Calculated properties

[DFT-r2SCAN] Ca2O8Ti3 (space group C2/m, no. 12): averaged LO-phonon energy ELO = 76 meV
[r²SCAN+rVV10 and r²SCAN] LuPS4 (space group P21/c, no. 14): averaged LO-phonon energy ELO = 31 meV
[r²SCAN+rVV10 and r²SCAN] Cs3BP2 (space group C2/c): averaged LO-phonon energy ELO = 20 meV